When BeTlCsBr4 (P2_1/m, No. 11) is calculated with r²SCAN+rVV10, the field gradient Vzz (Cs) is 3.20 ×10²¹ V/m², the field gradient's asymmetry (Cs) is 0.51, the quadrupole coupling size (Cs) is 0.266 MHz, the highest NQR line (Cs) is 0.055 MHz, the field gradient Vzz (Tl) is 7.79 ×10²¹ V/m² and the field gradient's asymmetry (Tl) is 0.51.

When a P atom occupying a S lattice site (P_{S}) in Nb2S9 (P-1, No. 2) (2i, frac. coords. 0.01 0.58 0.79, growth conditions minimizing the defect's E_form) is calculated with r²SCAN+rVV10 with HSE06 band edges, the formation energy with Fermi level at valence band top (charge -1) is 2.01 eV.

We ran PET-MAD-S 1.6 (machine-learned potential) on RhCdTlCl6 (P312, No. 149) and found that its formation energy is -1.12 eV per atom.

When a (10-10) slab of Bi3Pt3Ba8 (R3, No. 146) is calculated with r²SCAN+rVV10, the surface energy is 0.54 J/m².

When Zr4GeN2 (Cmcm, No. 63) is calculated with DFT-r2SCAN, the bulk modulus is 182 GPa.

When C4H5N (Pnma, No. 62) is calculated with r²SCAN+rVV10 shifted to the HSE06 gap, the refractive index at long wavelengths is 1.72, the electronic permittivity is 2.96, the refractive index at 589 nm is 1.75, the birefringence at long wavelengths is 0.188, the birefringence at 589 nm is 0.208 and the Abbe number is 31.

When Au2Zn (C2/m) is calculated with DFT-PBEsol, the volume is 15.9 Å³ per atom.

When W2Bi3SbO12 (P1, No. 1) is calculated with DFT-r2SCAN, the hydrostatic bulk modulus is 55.3 GPa.

When zirconium pyroarsenate (C2/c, No. 15) (T = 300 K) is calculated with DFT-r2SCAN, the lattice thermal conductivity (a) is 5.3 W/(m K), the lattice thermal conductivity (b) is 3.6 W/(m K) and the lattice thermal conductivity (c) is 5.8 W/(m K).

When a neutral Mg monovacancy (V_{Mg}) in PdMgY (P-62m, No. 189) (magnesium-rich environment) is calculated with DFT-r2SCAN, the formation energy is 1.45 eV.

When Co7Mn (P-6m2, No. 187) is calculated with SCAN+rVV10, the magnetic moment is 1.87 μB per atom.

We ran r²SCAN+U on CoAgO3 (P-1, No. 2) and found that its field gradient Vzz (Ag) is -8.81 ×10²¹ V/m², its field gradient's asymmetry (Ag) is 0.42, its field gradient Vzz (Co) is -2.55 ×10²¹ V/m², its field gradient's asymmetry (Co) is 0.26, its quadrupole coupling size (Co) is 25.9 MHz and its highest NQR line (Co) is 5.51 MHz.

We ran DFT-PBEsol on AlFeCr2 (F-43m, No. 216) (remark: doubtful) and found that its lattice constant a is 5.685 Å, its density is 6.755 g/cm³, its mean distance to the nearest neighbour is 2.462 Å and its shortest distance between two atoms is 2.462 Å.

We ran DFT-PBEsol on MnCoCaGe2 (I-4m2, No. 119) and found that its transverse speed of sound in a polycrystal is 3.017 km/s and its elastic Debye temperature is 394.9 K.

When oxovanadium(V) phosphate (Ama2, No. 40) is calculated with DFT-r2SCAN, the density is 2.46 g/cm³, the energy above competing phases is 39 meV/atom and the cohesive energy is 5.57 eV/atom.

When HgMnF2 (R-3m) is calculated with r²SCAN+U+rVV10, the reflectance (450 nm) is 33 %, the reflectance (550 nm) is 34 %, the reflectance (633 nm) is 35 % and the reflectance (650 nm) is 35 %.

We ran PET-OMat-S (machine-learned potential) on AlGa2In2Sb5 (R3m, No. 160) and found that its lowest optical phonon at the zone centre (negative if imaginary) is 26.33 cm⁻¹.

When Al6PtSr (P4/mmm, No. 123) is calculated with DFT-PBEsol, the volume is 19.8 Å³ per atom.

We ran PET-OMAD-S (machine-learned potential) on MoWGeSi3 (P4/mmm, No. 123) and found that its formation energy is -0.42 eV per atom.

We ran r²SCAN + SOC on holes in Te2SeO7 (Pmn2_1, No. 31) and found that its highest power factor over relaxation time (300 K) is 5.8 ×10¹⁰ W/(m K² s), its highest power factor over relaxation time (600 K) is 12 ×10¹⁰ W/(m K² s) and its highest power factor over relaxation time (900 K) is 16 ×10¹⁰ W/(m K² s).

When P3_121 germanium dioxide (01-11) on top of P3_121 gallium phosphate (10-12), lattice match 3 is calculated with r²SCAN+rVV10, the shortest distance across is 1.78 Å.

We ran DFT-HSE06 on an O atom occupying a N lattice site (O_{N}) in Ca5Si2N6 (C2/m, No. 12) (8j site at (0.24, 0.15, 0.86)) (remark: further charges may be stable) and found that its transition level above valence band (+1/-1) is 3.60 eV and its transition level below conduction band (+1/-1) is 0.12 eV.

When In5AuPd6 (Immm, No. 71) is calculated with DFT-r2SCAN, the electrons per atom (filled shells, Pd 4d) is 9.4, the band centre from the Fermi level (filled shells, Pd 4d) is -3.19 eV, the electrons per atom (filled shells, Au 5d) is 9.7, the band centre from the Fermi level (filled shells, Au 5d) is -4.38 eV, the electrons per atom (filled shells, In 5s) is 1.0 and the band centre from the Fermi level (filled shells, In 5s) is -6.67 eV.

We ran DFT-PBEsol on Bi3Ga3Cd3SeS2 (Cm, No. 8) and found that its volume is 28.7 Å³ per atom.